[DFT-HSE06] CsScMnI6 (P312): unit cell volume (9 atoms) = 431.0 Å³
[DFT-r2SCAN] Ag2InGaTe4 (I-4): volume of the unit cell = 518.1 Å³, number of formula units Z = 2
[DFT-PBEsol] Al2Cu2AgPt3 (Pmmm): conventional cell volume = 111.0 Å³, number of formula units Z = 1, volume per atom = 13.88 Å³
[PET-OMat-S (machine-learned potential)] SnNi5 (Cmmm): cell volume = 146.1 Å³, number of atoms in the cell = 12